Formula	Space group	Case	Functional	Remark	Result
potassium yttrium zirconium sulfide (K₂Y₂ZrS₆)	C2/m	-	r2SCAN+rVV10	-	E above hull 0.0 meV atom⁻¹; atomisation energy per atom 5.27 eV/atom; mass density 3.07 g/cc
barium strontium oxide (Ba₄SrO₅)	I4/m	-	r2SCANh	-	ion-clamped dielectric constant 3.67; min. optical phonon freq. (Γ point) 77 cm-1; highest optical phonon frequency for q → 0 including the nonanalytic term 428 cm-1
ZrTaV₁₀ intermetallic	C2/m	-	GGA-PBEsol	-	electronic density of states near the Fermi level (within about 0.4 eV) 1.598 states/eV per atom; G_Hill 24.31 GPa; Hill-averaged Young's modulus 69.73 GPa; Poisson's ratio (Hill) 0.434; polycrystalline longitudinal elastic wave velocity vl 5.225 km/s; S-wave velocity of the polycrystalline material 1.779 km/s
tetragonal cesium azide	-	positive charge carriers (holes)	r2SCAN+SOC	The holes are so heavy that they may hop rather than move in bands, which the calculation assumes	maximum PF/τ at room temperature 22 ×10¹⁰ W/(m K² s); maximum PF/τ at 600 K 25 ×10¹⁰ W/(m K² s); maximum PF/τ at 900 K 23 ×10¹⁰ W/(m K² s)
niobium nitride	Fm3̄m	-	PBEsol+DMFT at 600 K	-	DMFT magnetic-ion character of the band-edge states (lesser of the two edge values, 0 if there is no gap or a broad band defines it) 0.00 %
SrPbSe2	R-3m	neutral Cu interstitial, 28-atom cell	HSE	-	calculated maximum gap around the Fermi energy 2.051 eV; calculated energy gap between occupied and unoccupied states 0.000 eV
BaCu₂GeS₄	P3₁21	-	r²SCAN	-	Pugh's ratio B/G 1.87; speed of longitudinal sound waves 4.92 km/s; shear-wave speed cs 2.74 km/s; mean sound speed 3.06 km/s; θD 327 K; κph,min 0.75 W/(m·K)
silver orthoborate	R3̄c	Ge(B)	r2SCAN with HSE06 band edges	-	emission bandwidth at room temperature for electron capture by a center of charge +1 0.38 eV
Ta2MnVPt4	Cmmm	-	PBEsol+SOC	-	electronic density of states near the Fermi level (within about 0.2 eV) 0.690 states/eV per atom; largest local spin magnetic moment μ_spin 2.802 Bohr magnetons; maximum absolute m_orb over all atomic sites 0.028 Bohr magnetons
silver phosphide	Pm3̄m	-	optB88-vdW	without LO-TO splitting	highest-frequency Γ mode without LO–TO splitting 342 cm-1
LiBeP	P4/nmm	-	r2SCAN+SOC	-	intrinsic σ/τ along the a axis at 900 K 0.0012 ×10¹⁸ per Ω m s; intrinsic c-axis conductivity normalised by the relaxation time τ at 900 K 0.00029 ×10¹⁸ per Ω m s
GaAl₂In₂BP₆	Cm	-	HSE	-	volume per atom 20.3 Å^3/atom
Cs₂NaCmCl₆	Fm3̄m	-	r2SCAN+rVV10	-	electron DOS effective mass 20 m_e; 300 K effective density of conduction-band states NC 2.3e+21 per cm³; energy offset of the next same-spin conduction band 0.15 eV; exchange splitting between the conduction band minima of the two spin channels 1.04 eV; hole effective mass mp* 4.2 m_e; DOS effective mass m*_DOS (holes) 6.6 m_e
PbGe₃Se₆	Pm	-	rev-vdW-DF2	-	mass density 6.263 g/cc; ⟨dNN⟩ 2.631 Å; lattice parameter a 6.657 Å; lattice parameter b 3.814 Å; cell parameter along the c axis 9.567 Å; β angle of the conventional unit cell 101.1 °
holmium neptunium oxide (Ho₆NpO₁₂)	R3̄	-	HSE	4f levels left out	calculated minimum direct band gap 3.84 eV
β-BaO₂H₂(001) covered by hexagonal YSF(0001)	-	-	r2SCAN+rVV10	-	W_sep 1.22 J m⁻²; closest atomic contact across the interface 1.93 Å; interfacial dipole energy 2.66 eV
thallium promethium holmium sulfide (Tl₄Pm₃HoS₈)	R3̄m	-	r2SCAN+rVV10	-	E(VB) − E(VB−1) 0.64 eV
C₈H₇F₃O	P2₁2₁2₁	-	r2SCAN+rVV10	-	enthalpy of formation -0.52 eV/atom
Ti₂I₂BrCl	Pmn2₁	-	r2SCAN+U+rVV10	-	magnetic moment per atom 0.00 μ_B/atom
GeSiAsP	P3m1	-	r2SCAN+rVV10	-	electric field gradient (EFG) Vzz at germanium nuclei -3.62 ×10²¹ V/m²; (Vxx − Vyy)/Vzz at the Ge site 0.00; magnitude of the Ge quadrupole coupling constant 17.2 MHz; highest zero-field quadrupole resonance frequency of the Ge nuclei 2.86 MHz; electric field gradient (EFG) Vzz at silicon nuclei -1.22 ×10²¹ V/m²; (Vxx − Vyy)/Vzz at the Si site 0.00
Cu2Al2Te3Se	C2	Se vacancy	HSE	further charges may be stable	charge-state transition level (2+/0) referenced to the VBM 0.12 eV; charge-state transition level (2+/0) under the CBM 1.92 eV; charge-state transition level (0/−) referenced to the VBM 1.17 eV; charge-state transition level (0/−) under the CBM 0.88 eV; charge-state transition level (−/2−) referenced to the VBM 1.53 eV; charge-state transition level (−/2−) under the CBM 0.52 eV
Ca₂ZnGa intermetallic	Amm2	-	r²SCAN	-	ωp 3.81 eV; vF,rms 4.96 ×10⁵ m/s; product of electrical resistivity ρ and carrier mean free path λ 18.4 ×10⁻¹⁶ Ω m²; smallest principal plasma frequency 2.47 eV; largest intraband plasma frequency 5.13 eV; ρλ product along the best axis 11.4 ×10⁻¹⁶ Ω m²
scandium rhodium boride (ScRh₃B₄)	P6₃/m	V(Sc)×, calculated in a cell of 32 atoms	r2SCAN+SOC	-	electronic density of states near the Fermi level (within about 0.4 eV) 0.258 states/eV per atom
TeSe₃O₈	C2	-	HSE	-	calculated electronic band gap 3.88 eV